DFT results

Calculations on Pu(TeO₃)₂ (P2₁/c, #14) with hybrid DFT (HSE06) yield a calculated VBM–CBM gap of 2.79 eV.
With r2SCAN+U, we obtain for KMnF₄ (P2₁/c, #14) a vibrational Helmholtz free energy at 50 K of 48 meV per atom, a vibrational Helmholtz free energy at 100 K of 45 meV per atom, a vibrational Helmholtz free energy at 200 K of 31 meV per atom, a vibrational Helmholtz free energy at 298 K of 7 meV per atom, a vibrational Helmholtz free energy at 600 K of -104 meV per atom and a vibrational Helmholtz free energy at 1000 K of -308 meV per atom.
Calculations on La6Ge3SeS2 (C2/m) with r2SCAN+rVV10 yield an elastic shear modulus of 36.9 GPa, an E of 93.0 GPa, a Poisson's ratio (μ) of 0.26, a density ρ of 5.75 g/cc, a bulk modulus of 65.1 GPa and a universal anisotropic index of 1.2.
Calculations on Ag₂BiInS₄ (Pmn2₁, #31) (for T = 300 K) with r2SCAN+rVV10 yield a median heat-carrier MFP of 3.4 nm, a κ-weighted median phonon speed of 1.2 km s⁻¹ and a median phonon lifetime (heat-carrying modes) of 4.1 ps.
Calculations on tetragonal scheelite LuNbO₄ with DFT (r2SCAN) yield a per-atom electron population of the occupied Lu(5d) states of 1.1, a band center ε_5d − E_VBM of occupied Lu states of -3.05 eV, a per-atom electron population of the occupied Lu(4f) states of 14, a band center ε_4f − E_VBM of occupied Lu states of -1.60 eV, a per-atom electron population of the occupied Nb(4d) states of 2.6 and a band center ε_4d − E_VBM of occupied Nb states of -3.51 eV.
With DFT (r2SCAN), we obtain for Fr₄NpF₁₀ (I4/m, #87) a volume magnetization μ_0M of 0.031 T.
Calculations on the point defect V_Rh⁰ in RhPd₃ (Pm-3m, #221) (rhodium-rich, 32 atoms/cell) with DFT (r2SCAN) yield a defect formation energy of 0.97 eV.
Calculations on LiLaTh2N4 (Cmcm) with hybrid DFT (HSE06) yield a calculated E_g (direct) of 1.91 eV, a calculated band gap with SOC of 1.24 eV and a calculated min. direct gap (incl. SOC) of 1.63 eV.
With r2SCAN+rVV10, we obtain for a film of R-3m BaSiF₆ (11-20) on I4/mmm CaO₂ (001) a W_sep of 0.53 J/m2, a shortest interatomic distance across the interface of 2.41 Å and an interface dipole barrier of 0.18 eV.
With r2SCAN+rVV10 with HSE06 band edges, we obtain for the R-3c Ti₂O₃ (0001)/P-3m1 Pr₂O₂S (0001) interface (remark: this method failed a lab check: a barrier's change between two metals on one substrate; 4f levels left out) a φ_Bn of 0.85 eV and a φ_Bp of 3.02 eV.
With DFT (r2SCAN), we obtain for LaGaPoO₆ (P-31c, #163) a hull distance of 32 meV per atom, a cohesive energy of 4.87 eV per atom, a density ρ of 6.72 g/cc and a spin-orbit-corrected formation energy per atom of -1.903 eV per atom.
With r2SCAN + SOC, we obtain for electrons in Ca2HfO4 (Pbam) a thermopower at 900 K for a doping level of 1e+18 cm⁻³ of -608 uV/K, a thermopower at 900 K for a doping level of 1e+19 cm⁻³ of -411 uV/K, a thermopower at 900 K for a doping level of 1e+20 cm⁻³ of -222 uV/K and a thermopower at 900 K for a doping level of 1e+21 cm⁻³ of -82 uV/K.
Calculations on CuGa₂Te₄ (C2, #5) with HISS (remark: doubtful: it includes the strain energy of another functional's geometry) yield an energy relative to the ordered I-42m structure of 5.632 meV per atom.
Calculations on LuSc3B8 (P6/mmm) with HISS yield a second-order elastic constant C33 of 425.3 GPa, a second-order elastic constant C44 of 202.5 GPa, a mixing energy relative to ScB₂ and LuB₂ in the P6/mmm structure of 9.082 meV per atom, a Poisson's ratio (Voigt–Reuss–Hill average) of 0.105, an aggregate compressional wave velocity V_P of 9.580 km s⁻¹ and a transverse wave speed c_T in a polycrystalline solid of 6.364 km s⁻¹.
Calculations on MgNiPd₂ (P4/mmm, #123) with DFT (r2SCAN) yield a per-atom electron population of the occupied Ni(3d) states of 8.8, a DOS-weighted average of E − E_F over occupied Ni 3d states of -1.63 eV, a per-atom electron population of the occupied Pd(4d) states of 9.5 and a DOS-weighted average of E − E_F over occupied Pd 4d states of -3.24 eV.
With r2SCAN+rVV10, we obtain for BaBeBr4 (Pnna) a conduction-band density-of-states effective mass of 1.3 m0, a N_c at room temperature of 3.7e+19 per cm³, an E_CB2 − E_CB1 of 0.26 eV, a m_h of 2.3 m0, a hole DOS mass m_dh of 2.6 m0 and an effective valence band density of states (300 K) of 1.1e+20 per cm³.